Simulation summary

Sn4Si3GeSe12 in P1 / r2SCAN+rVV10 / cell volume: 546.8 Å³ / number of formula units Z: 1
orthorhombic SO4Br2 in Fdd2, #43 / r2SCAN+rVV10 / cell volume: 1028 Å³ / number of atoms in the cell: 56
Be2SnGeP4 in I-4 / r2SCAN meta-GGA / cell volume: 298.6 Å³ / number of formula units Z: 2 / volume per atom: 18.66 Å³
L12 TiZn3 in Pm-3m, #221 / PET-OMAD-S (machine-learned potential) / cell volume (4 atoms): 57.24 Å³ / volume per atom: 14.31 Å³